formula; symmetry; system; functional; static dielectric constant; observed
Sr6YFe(BO3)6; R-3; -; r2SCAN+U and HSE06; 10.9; -
ZnHfN2; I-42d; +1.6% (001) biaxial strain; r2SCAN meta-GGA; 11.5; -
Mg2SeTe; I-42d; -1.2% biaxial strain in the (001) plane; DFT (PBEsol); 7.7; -
Y2AlF9; P-3m1; -; r2SCAN meta-GGA; 5.9; -
HgReO4; P21/c; -; r2SCAN and r2SCAN+rVV10; 8.7; -
alpha-osmium tetraphosphide; -; -; r2SCAN meta-GGA; 19.6; -
Na4TeO5; P-1; -; r2SCAN meta-GGA; 12.4; -
BaPdO3; P63mc; -; r2SCAN meta-GGA; 15.0; -
Fe3BO6; Pnma; -; r2SCAN+U and HSE06; 16.1; -
RbMgBiCl6; P312; -; DFT (PBEsol); 7.5; -
Al7BN8; P3m1; -; r2SCAN meta-GGA; 9.0; -
Ba2CaB6O12; R-3; -; r2SCAN meta-GGA; 7.2; -
manaksite (KNaMnSi4O10); -; -; r2SCAN+U and HSE06; 6.0; -
AgGaGeSeS3; P1; same cell size and shape as NaGaGeSeS3; r2SCAN meta-GGA; 10.1; -
CaMg3Se4; Cm; uniaxial strain ε = -2.4% along [010]; r2SCAN meta-GGA; 6.8; -
Sr2Pt3O8; R-3m; -; r2SCAN meta-GGA; 8.8; -
Sr3Ti2ZrO9; P-3m1; -2.4% (0001) biaxial strain; r2SCAN meta-GGA; 162.4; -
Ba2LuPO6; Fm-3m; +0.8% (001) biaxial strain; DFT (PBEsol); 21.9; -
Li3RuO4; P2/c; -; r2SCAN and HSE06; 19.6; -
Li2SiO3; Cmc21; -; DFT (PBEsol); 6.3; static permittivity = 6.7 (1 kHz to 10 MHz)
MgCrO4·5H2O; P-1; -; r2SCAN and r2SCAN+rVV10; 5.8; -
CoSO4; Cmcm; -; r2SCAN+U and HSE06; 7.3; -
TlSbTeO6; P312; +2% biaxial strain in the (0001) plane, other dimensions held; r2SCAN meta-GGA; 11.4; -
LaScIn2O6; R-3; -; DFT (PBEsol); 16.3; -
GaSbS3; Pnma; -; r2SCAN and r2SCAN+rVV10; 34.2; -
Mg2Cd3S4Se; Imm2; +0.75% (001) biaxial strain; r2SCAN meta-GGA; 8.0; -
SrSnSeO6; P312; same cell size and shape as CaSnSeO6; r2SCAN+D3(BJ); 9.5; -
carbon; Fd-3m; -; DFT-LDA; 5.8; static permittivity = 5.5 (diamond, 298 K)
SrCrF5; C2/c; -; r2SCAN+U and HSE06; 5.3; -
SnO(SO4); Pnma; -; HSE06 hybrid DFT; 7.7; -
ScSbO4; Cmmm; -; r2SCAN meta-GGA; 13.5; -
SrLaAuSeS2; Cmcm; -; r2SCAN and r2SCAN+rVV10; 16.9; -